* Sr impurity in W at T = 850 K: r²SCAN free energy change per solute atom on segregation from the bulk to grain boundaries -2.775 eV, most negative segregation energy -3.388 eV, volume change per solute atom 8.009 Å³
* Cu impurity in Pt at T = 500 K: r²SCAN free energy change per solute atom on segregation from the bulk to grain boundaries 0.078 eV, most negative segregation energy -0.037 eV, volume change per solute atom -3.268 Å³